{"compound": "Ta2Pd9Ag", "space_group": "P4/mmm", "method": "r2SCAN", "density of states at the Fermi level with spin-orbit coupling [per eV per atom]": 0.20}
{"compound": "CuIn2Te4", "space_group": "C2/m", "method": "r2SCAN+rVV10", "electronic DOS at the Fermi energy [per eV per atom]": 0.20}
{"compound": "MoGd₆O₁₂", "space_group": "R3̄, #148", "method": "r2SCAN", "one-dimensional rms displacement of Gd atoms at 0 K [Å]": 0.031, "one-dimensional rms displacement of Mo atoms at 0 K [Å]": 0.031, "one-dimensional rms displacement of O atoms at 0 K [Å]": 0.057}
{"compound": "Mg3Zn3Ga", "space_group": "C2/m", "method": "r2SCAN", "CIE 1976 lightness": 90, "CIELAB a*": -1, "CIELAB b*": -2, "C*": 2}
{"compound": "Na2CuP2O7", "space_group": "C2/c", "method": "r2SCAN shifted to the HSE06 gap", "zero-frequency electronic refractive index": 1.57, "ε_inf": 2.48, "RI at 589 nm": 1.59, "Δn(λ → ∞)": 0.025, "Δn(589 nm)": 0.027, "Abbe no.": 46}
{"compound": "FeNa₃B₄O₉", "space_group": "P2₁/m, #11", "method": "r2SCAN+U shifted to the HSE06 gap", "direct absorption onset at α = 1 μm⁻¹ [eV]": 4.61, "calculated onset–gap separation (E_onset − E_gap) [eV]": 0.07, "direct absorption onset at α = 10 μm⁻¹ [eV]": 5.11, "direct optical absorption coefficient α at λ = 589 nm [per μm]": 0.00, "ideal solar cell efficiency for a 0.5 μm thick absorber with direct absorption only [%]": 0.0}
{"compound": "URh₂O₆", "space_group": "P4₂/mnm, #136", "method": "r2SCAN", "B/G ratio": 3.39, "v_l [km/s]": 6.08, "shear wave velocity [km/s]": 2.80, "average sound velocity [km/s]": 3.15, "Debye temperature [K]": 412, "κ_ph,min [W/mK]": 1.3}
{"compound": "Li2ZnCl4", "space_group": "Pnma", "method": "r2SCAN", "magnetic moment [μB per atom]": 0.00}
{"compound": "non-crystalline silicon magnesium oxynitride (Si₀.₅₃Mg₀.₄₇O₀.₇₄₉N₀.₅₂₁)", "method": "r2SCAN+rVV10", "remark": "a learned potential made the glass", "κ_min (Cahill-Pohl, 300 K) [W/mK]": 1.4, "Cahill-Pohl minimum thermal conductivity at high temperature [W/mK]": 1.8, "longitudinal sound velocity [km/s]": 7.97, "transverse sound speed c_T [km/s]": 4.47}
{"compound": "Sc₂GeTe₄(110) surface", "space_group": "I4̄2d, #122", "method": "r2SCAN+rVV10", "remark": "perhaps lowered by a distortion", "surface energy [J/m2]": 0.45}
{"compound": "IrSrBa", "space_group": "P2₁/m, #11", "method": "r2SCAN+rVV10", "layer exfoliation energy [meV Å⁻²]": 41.1, "energy cost per atom of exfoliating a layer [meV per atom]": 187, "exfoliation energy relative to a lower-energy bulk stacking [meV Å⁻²]": 42.2, "monolayer density of states at the Fermi level [per eV per atom]": 0.54, "monolayer work function [eV]": 2.57}
{"compound": "CuRhNi₆", "space_group": "Fmmm, #69", "method": "r2SCAN", "magnetic moment [μB per atom]": 0.65}
{"compound": "La2MgPt2Zn3", "space_group": "Cm", "system": "(001) surface, ending in half a plane of Zn over Mg", "method": "r2SCAN", "work function Φ [eV]": 3.42}
{"compound": "NpTl₅Se₄", "space_group": "C2/m, #12", "method": "HSE06", "calculated smallest valence-to-conduction band separation at the same k-point [eV]": 1.01}
{"compound": "WYN₃", "space_group": "C2/c, #15", "system": "Nb on the W site, in the growth limit that most favours this defect", "method": "r2SCAN with HSE06 band edges", "remark": "further charges may be stable", "energy of formation for net charge +1 with the electron chemical potential at the VBM [eV]": 2.04, "energy of formation for net charge 0 with the electron chemical potential at the VBM [eV]": 2.56, "energy of formation for net charge -1 with the electron chemical potential at the VBM [eV]": 3.17}
{"compound": "Y2RuZn4", "space_group": "P4/nmm", "system": "(001) surface, ending in half a plane of Y over Y", "method": "r2SCAN", "surface energy [J/m2]": 1.35}
{"compound": "Hf₅BN₄", "space_group": "I4/m, #87", "method": "r2SCAN", "n(Hf 5d) per atom summed over filled states": 2.5, "mean energy of the filled hafnium 5d states measured from the Fermi level [eV]": -4.42, "n(B 2p) per atom summed over filled states": 2.6, "mean energy of the filled boron 2p states measured from the Fermi level [eV]": -2.96, "n(N 2p) per atom summed over filled states": 4.1, "mean energy of the filled nitrogen 2p states measured from the Fermi level [eV]": -5.50}
{"compound": "C₁₁H₁₀ClN₃O", "space_group": "P1̄, #2", "method": "r2SCAN+rVV10 shifted to the HSE06 gap", "direct absorption onset at α = 1 μm⁻¹ [eV]": 4.38, "calculated onset–gap separation (E_onset − E_gap) [eV]": 0.01, "direct absorption onset at α = 10 μm⁻¹ [eV]": 4.41, "direct optical absorption coefficient α at λ = 589 nm [per μm]": 0.00, "ideal solar cell efficiency for a 0.5 μm thick absorber with direct absorption only [%]": 0.0}
{"compound": "AlInCu₂Se₄", "space_group": "I4̄2m, #121", "method": "r2SCAN", "B/G ratio": 2.48, "v_l [km/s]": 4.42, "shear wave velocity [km/s]": 2.26, "average sound velocity [km/s]": 2.53, "Debye temperature [K]": 265, "κ_ph,min [W/mK]": 0.62}
{"compound": "AuAg₂Na₃F₆", "space_group": "C2/m, #12", "system": "biaxially strained by +1.6% in the (001) plane, cell otherwise fixed", "method": "PBEsol", "static dielectric constant ε_0": 5.9}
{"compound": "Tl₄Rb₃Cl₈", "space_group": "C2/m, #12", "method": "r2SCAN+rVV10", "calculated bandgap energy [eV]": 0.39}
{"compound": "NaGeNO", "space_group": "Pmmn, #59", "method": "r2SCAN", "lowest zone-center optical phonon frequency (negative if imaginary) [cm⁻¹]": -256.8}
{"compound": "CuAu-ordered InAgS₂", "method": "r2SCAN", "remark": "without LO-TO splitting", "highest Γ-point phonon frequency [cm⁻¹]": 292}
{"compound": "UOI", "space_group": "C2/m, #12", "method": "r2SCAN+rVV10", "mean atomic volume [A^3/atom]": 27.8}
{"compound": "Sr3As2", "space_group": "Fdd2", "method": "PET-OMat-S (machine-learned potential)", "compression modulus [GPa]": 28}
{"compound": "antifluorite Rb₂Te", "system": "hole transport", "method": "r2SCAN + SOC", "remark": "The holes are so heavy that they may hop rather than move in bands, which the calculation assumes", "Seebeck coefficient at room temperature and a carrier concentration of 1e+18 cm⁻³ [μV K⁻¹]": 726, "Seebeck coefficient at room temperature and a carrier concentration of 1e+19 cm⁻³ [μV K⁻¹]": 528, "Seebeck coefficient at room temperature and a carrier concentration of 1e+20 cm⁻³ [μV K⁻¹]": 332, "Seebeck coefficient at room temperature and a carrier concentration of 1e+21 cm⁻³ [μV K⁻¹]": 145}
{"compound": "La₂SiP₂O₂(310) surface", "space_group": "Ibam, #72", "method": "r2SCAN", "surface energy [J/m2]": 0.71}
{"compound": "Mg₂OSe", "space_group": "Pmmn, #59", "system": "O-on-Se antisite defect, in the growth limit that most favours this defect", "method": "r2SCAN with HSE06 band edges", "energy of formation for net charge +1 with the electron chemical potential at the VBM [eV]": 1.78, "energy of formation for net charge 0 with the electron chemical potential at the VBM [eV]": 1.98, "energy of formation for net charge -1 with the electron chemical potential at the VBM [eV]": 5.58, "energy of formation for net charge -2 with the electron chemical potential at the VBM [eV]": 9.18}
{"compound": "NdNi2Sb2", "space_group": "P4/nmm", "method": "r2SCAN", "n(Sb 5p) per atom summed over filled states": 3.6, "mean energy of the filled antimony 5p states measured from the Fermi level [eV]": -3.97}
{"compound": "Cr₂MgCuBa₂F₁₄", "space_group": "C2/c, #15", "method": "r2SCAN+U", "magnitude of the Cu quadrupole coupling constant [MHz]": 121, "maximum copper nuclear quadrupole resonance (NQR) frequency [MHz]": 62.4, "V_zz at the Mg nucleus [×10²¹ V/m²]": 1.31, "quadrupole asymmetry parameter for magnesium": 0.48, "magnitude of the Mg quadrupole coupling constant [MHz]": 6.32, "maximum magnesium nuclear quadrupole resonance (NQR) frequency [MHz]": 1.82}
{"compound": "PbBaI₄", "space_group": "C2/m, #12", "method": "r2SCAN+rVV10", "single-layer ionisation potential [eV]": 6.82, "monolayer electron affinity [eV]": 3.55, "layer thickness d (between outermost atomic centres) [Å]": 3.76, "basal spacing of the crystal [Å]": 6.93, "shortest interlayer contact [Å]": 4.19}
{"compound": "CaNpO2(SeO3)2", "space_group": "P-1", "method": "r2SCAN+U", "closest Se–O contact distance [Å]": 1.67, "closest Np–O contact distance [Å]": 1.76, "closest Ca–O contact distance [Å]": 2.32}